crystal, space group, functional, result
AlZnCuNb, #47, DFT (r2SCAN), volume of the conventional unit cell (4 atoms) 58.32 Å³
Cu2HfO3, P-1, DFT (r2SCAN), volume of the conventional unit cell (60 atoms) 719.4 Å³
TcN, #221, MACE-MPA-0 (machine-learned potential), volume of the conventional unit cell (6 atoms) 66.47 Å³
MgAs₂, #98, DFT-PBEsol, volume of the conventional unit cell 284.0 Å³; number of formula units Z 4
cubic Laves phase Mo₂Hf, -, RPBE, volume of the conventional unit cell (Z = 8) 441.8 Å³; volume per atom 18.41 Å³
Ge₃Si₃C₄, #44, PET-OMat-S (machine-learned potential), volume of the conventional unit cell 261.8 Å³; number of formula units Z 2; volume per atom 13.09 Å³
Na3Ag3Sb2, R-3m, DFT (LDA), volume of the conventional unit cell (hexagonal axes) 567.6 Å³; number of atoms in the cell 24
V₃Te₄, #12, r2SCAN+rVV10, volume of the conventional unit cell (Z = 2) 334.0 Å³
V₁₂Ag₁₁O₃₆, #5, r2SCAN+U, volume of the conventional unit cell (118 atoms) 1718 Å³; volume per atom 14.56 Å³
Cu₂SrSb₂, #164, SevenNet-l3i5 (machine-learned potential), volume of the conventional unit cell (5 atoms) 127.2 Å³; volume per atom 25.44 Å³
Sr2FeH6, Fm-3m, PET-OMAD-S (machine-learned potential), volume of the conventional unit cell (36 atoms) 394.8 Å³; volume per atom 10.97 Å³
Mn₂CaP₂, #164, PET-OMat-S (machine-learned potential), volume of the conventional unit cell 85.01 Å³; number of formula units Z 1
PbSi₃CGe₃, #25, PET-OMAD-S (machine-learned potential), volume of the conventional unit cell (8 atoms) 161.9 Å³; volume per atom 20.24 Å³
In₄SrI₆, #128, r2SCAN+rVV10, volume of the conventional unit cell 843.7 Å³; number of formula units Z 2
Ba₄Ge₅Si₂, #10, DFT (r2SCAN), volume of the conventional unit cell (Z = 1) 311.1 Å³
PdV₃N, #221, DFT (r2SCAN), volume of the conventional unit cell (Z = 1) 60.18 Å³; volume per atom 12.04 Å³